DFT results

r2SCAN predicts that CaTb3MgSi3 (P-31m) has an E_form of -0.61 eV per atom.